Computed values

Within r²SCAN+rVV10, orthorhombic BaSrMgS3 (Pnma) is found to have a unit cell volume (Z = 4) of 621.6 Å³ and a volume per atom of 25.90 Å³.
HgInAsTe (R3m) was studied in GGA-PBE, where its unit cell volume (hexagonal axes) equals 396.1 Å³, its number of formula units Z equals 3 and its volume per atom equals 33.01 Å³.
Within r²SCAN+U, cubic manganese dioxide (MnO2) (Pa-3) is found to have a unit cell volume (12 atoms) of 103.0 Å³ and a volume per atom of 8.580 Å³.
Within r²SCAN, cubic Ca12SnSi3O4 (Im-3m) is found to have a unit cell volume of 850.6 Å³ and a number of atoms in the cell of 40.
Within r²SCAN, cubic Ba4NpTa3O12 (Im-3m) is found to have a unit cell volume of 585.6 Å³ and a number of atoms in the cell of 40.
Ca2ZnN2 (I4/mmm) was studied in PET-OMAD-S (machine-learned potential), where its unit cell volume (Z = 2) equals 156.2 Å³.
Within r²SCAN, orthorhombic TaW2MoC4 (Amm2) is found to have a unit cell volume (Z = 2) of 171.1 Å³.
Hg2AsBr (R3m) was studied in PET-OMat-S (machine-learned potential), where its unit cell volume (hexagonal axes) equals 406.0 Å³ and its number of formula units Z equals 3.
tetragonal gold(I) iodide (AuI) (P42/ncm) was studied in HSEsol, where its unit cell volume (Z = 4) equals 266.4 Å³.
Within r²SCAN, cubic Sc6Ga2O (Fm-3m) is found to have a unit cell volume of 670.7 Å³ and a number of formula units Z of 4.
tetragonal AgCuMgSiTe4 (I-4) was studied in r²SCAN+rVV10, where its unit cell volume equals 464.0 Å³ and its number of formula units Z equals 2.
Within r²SCAN+rVV10, rhombohedral Sm3TmO6 (R-3) is found to have a unit cell volume (hexagonal axes, Z = 6) of 935.4 Å³.